Formula	Symmetry	System	Theory	Remark	Result
SrGa2S4	Cccm	-	DFT (r2SCAN)	-	energy above the hull (EAH) 14 meV atom⁻¹; atomisation energy per atom 4.12 eV atom⁻¹; mass density 3.53 g/cm^3
PdCu₁₄Zn	Amm2	-	DFT (r2SCAN)	-	NN Cu–Cu separation 2.51 angstrom; minimum Pd–Zn interatomic distance 2.54 angstrom
YInSc2B2N6	Cm	-	DFT (PBEsol)	-	calculated electronic band gap 0.46 eV
Hf2Rh3Zn2	C2/m	-	DFT (r2SCAN)	-	mean Bader atomic volume of hafnium 13.0 Å^3; mean Bader atomic volume of rhodium 19.5 Å^3; mean Bader atomic volume of zinc 13.9 Å^3
Hf₃Pd₄As₄	Pm	-	DFT (r2SCAN)	-	incompressibility 137 GPa
hexagonal MoTe₂(0001)/PbS(100)	-	-	r2SCAN+rVV10 with HSE06 band edges	-	ΔE_v (MoTe₂ relative to PbS) -0.57 eV
La₂Ir₂Sn	Immm	-	DFT (r2SCAN)	-	ρλ along the worst axis 23.5 ×10⁻¹⁶ Ω m²
Li₂PaMoO₆	P1̄	-	DFT (r2SCAN)	-	magnitude of e²qQ/h at the Mo site 2.23 MHz; maximum molybdenum nuclear quadrupole resonance (NQR) frequency 0.644 MHz
LiInP₂O₇	P2₁	-	r2SCAN shifted to the HSE06 gap	-	refractive index n for 589 nm light polarised at 40° to the c axis 1.60; RI at 589 nm (vibration direction 20° from a) 1.61; refractive index for 589 nm light polarised parallel to the b-axis 1.62
Mg₄RhPtIn₂	P6̄m2	-	DFT (r2SCAN)	-	mean Bader atomic volume of magnesium 7.0 Å^3; mean Bader atomic volume of rhodium 37.5 Å^3; mean Bader atomic volume of platinum 38.9 Å^3; mean Bader atomic volume of indium 25.5 Å^3
Ho2CdS4	Fd-3m	at 600 K	r2SCAN+rVV10	-	cubic anharmonic force as a percentage of the harmonic force at classical thermal displacements 28; percent of heat-carrying phonon scattering due to four-phonon processes 20; percent of lattice heat conduction due to interband phonon tunneling 8
Ti₄GaN₂	Cmcm	-	DFT (r2SCAN)	-	high-energy cut-off of the phonon spectrum 71 meV
Ca5InAl5	P-6m2	-	DFT (r2SCAN)	-	R(450 nm) 56 %; R(550 nm) 54 %; R(633 nm) 56 %; R(650 nm) 56 %
Y₂SiO₅(101̄) with a PdCoO₂(011̄2) overlayer	-	-	r2SCAN+rVV10	-	smallest cross-interface atomic separation 1.92 angstrom; interfacial dipole 0.28 eV
Y2CoMnO6	P21/c	-	r2SCAN+U	-	mass-specific heat capacity at room temperature 0.508 J g⁻¹ K⁻¹
Sc₅RhPt₄	P4/mmm	-	DFT (r2SCAN)	-	partial DOS of Sc 3d states at E_F per eV and Sc atom 0.43; partial DOS of Rh 4d states at E_F per eV and Rh atom 0.44; partial DOS of Pt 5d states at E_F per eV and Pt atom 0.23
Dy2O3	Ia-3	C on O's site	hybrid DFT (HSE06)	4f levels left out	(4+/3+) defect level above the top of the valence band 2.59 eV; (4+/3+) defect level below the bottom of the conduction band 2.89 eV; (3+/2+) defect level above the top of the valence band 2.61 eV; (3+/2+) defect level below the bottom of the conduction band 2.87 eV; (2+/1+) defect level above the top of the valence band 3.12 eV; (2+/1+) defect level below the bottom of the conduction band 2.36 eV
La2Y3	R-3m	(0001) surface, 14.5 Å film	DFT (r2SCAN)	-	DOS within ~0.2 eV of E_F 1.815 states/eV per atom
tetragonal BaSm$_2$PtO$_5$	P4/mbm, No. 127	magnesium on the samarium site	r2SCAN with HSE06 band edges	further charges may be stable	ZPL energy for electron capture by the 0 charge state 3.26 eV; Franck–Condon shift for electron capture at charge 0 0.75 eV; average phonon energy ⟨ħω⟩ for electron trapping at a defect of charge 0 71 meV; lower bound to the Huang-Rhys S factor for electron capture at a centre in charge state 0 10.5; classical barrier for nonradiative electron capture in the 0 charge state 2.11 eV; luminescence band maximum for radiative capture of an electron by the defect with charge 0 2.51 eV
CaRu(PO₄)₂	C2/m	-	DFT (r2SCAN)	-	average Ca Bader charge 1.70 e; average Ru Bader charge 2.01 e; average P Bader charge 3.87 e; average O Bader charge -1.43 e
Sr₃Al₂N₄	Pnna	neutral nitrogen vacancy defect (v_N), N-rich conditions	r2SCAN+rVV10	-	defect formation enthalpy ΔH_f 4.01 eV
HfMo2N2	Immm	-	DFT (r2SCAN)	-	Θ_D (elastic) 433.4 K
KTl2InBr6	R-3	-	r2SCAN+rVV10	-	energy above the hull (EAH) 32 meV atom⁻¹; atomisation energy per atom 2.88 eV atom⁻¹; mass density 4.98 g/cm^3; ΔE_f with SOC -1.129 eV atom⁻¹
NaCu4F8	C2/m	-	DFT (r2SCAN)	-	total magnetic moment per atom 0.23 μB/atom